FeCoMn (Pnma) by PBEsol → volume of the unit cell (12 atoms) 119.3 Å³
Cs2IrOCl5 (Cmcm, No. 63) by r2SCAN → volume of the unit cell (Z = 4) 1037 Å³
Y3SiSe2 (Immm, No. 71) by r2SCAN+rVV10 → volume of the unit cell 291.2 Å³, number of formula units Z 2
RbSc3Th2Se6 (P-3m1, No. 164) by r2SCAN → volume of the unit cell 293.8 Å³, number of atoms in the cell 12
V2WC3 (P-62c) by PBEsol → volume of the unit cell 114.1 Å³, number of formula units Z 2
LaCu2 (P6/mmm, No. 191) by revPBE+D3 → volume of the unit cell (Z = 1) 58.05 Å³
K2YNpO6 (Fm-3m) by r2SCAN → volume of the unit cell (Z = 4) 618.8 Å³
CuTaS3 (Pnma, No. 62) by r2SCAN+rVV10 → volume of the unit cell (20 atoms) 388.6 Å³
AlAs by RPBE → volume of the unit cell (8 atoms) 192.0 Å³
Hf2ZrTaB4 (Pm, No. 6) by r2SCAN → volume of the unit cell 100.6 Å³, number of formula units Z 1
K2S (Fm-3m, No. 225) by r2SCAN → volume of the unit cell (Z = 4) 406.2 Å³
AuCu3-type YSn3 by r2SCAN → volume of the unit cell (Z = 1) 103.6 Å³
NbMoS3Se (P3m1) by GFN1-xTB (tight binding) → volume of the unit cell (Z = 1) 103.8 Å³
Al4BAs5 (R3m, No. 160) by r2SCAN → volume of the unit cell (hexagonal axes, Z = 3) 634.3 Å³
WMoPtNi (Pmmm, No. 47) by SCAN → volume of the unit cell 55.59 Å³, number of formula units Z 1
cochromite (CoCr2O4) by r2SCANh → volume of the unit cell (Z = 8) 574.6 Å³, volume per atom 10.26 Å³
BiSc2AlTe5 (Pm, No. 6) by r2SCAN+rVV10 → volume of the unit cell (Z = 2) 588.4 Å³, volume per atom 32.69 Å³
Na2Sc2B2TeO10 (P21/c) by r2SCAN → volume of the unit cell 369.9 Å³, number of formula units Z 2
PtSbTe (Pmn21) by mBEEF → volume of the unit cell (6 atoms) 144.8 Å³, volume per atom 24.14 Å³
Ga2NAs (P3m1, No. 156) by LDA → volume of the unit cell (Z = 1) 65.29 Å³, volume per atom 16.32 Å³
TiTaAl2 (Cmmm, No. 65) by BEEF-vdW → volume of the unit cell (Z = 2) 131.7 Å³, volume per atom 16.46 Å³
TiRuP (P-62m) by r2SCAN → volume of the unit cell (9 atoms) 122.9 Å³
Cl (P21/c, No. 14) by r2SCAN+D3(BJ) → volume of the unit cell 109.2 Å³, number of atoms in the cell 4
CaPdAl6 (P4/mmm, No. 123) by vdW-DF-cx → volume of the unit cell (Z = 1) 153.9 Å³
IrCu3Al4 (P4/mmm, No. 123) by r2SCAN → volume of the unit cell (8 atoms) 104.5 Å³
inverse spinel MgIn2S4 (Imma, No. 74) by r2SCAN → volume of the unit cell (Z = 4) 623.6 Å³, volume per atom 22.27 Å³
Ca5Mg (P-62m, No. 189) by r2SCAN → volume of the unit cell (6 atoms) 234.1 Å³
BaSr2Re2O9 (R-3m, No. 166) by r2SCAN → volume of the unit cell (hexagonal axes) 546.8 Å³, number of formula units Z 3
RbTlPbS2 (C2/m) by r2SCAN+rVV10 → volume of the unit cell 651.0 Å³, number of atoms in the cell 20
MnNiCd6 (P4/mmm, No. 123) by PBEsol → volume of the unit cell 142.1 Å³, number of formula units Z 1, volume per atom 17.77 Å³
NbWSe3Te (P3m1, No. 156) by r2SCAN+D3(BJ) → volume of the unit cell (Z = 1) 135.0 Å³
KEu(NH2)4 (C2/c, No. 15) by r2SCAN → volume of the unit cell (56 atoms) 642.9 Å³